MgPt5Ge (P4/mmm) by r²SCAN with the RPA's correction => RPA-corrected mean E_vac for a set of vacancies 1.67 eV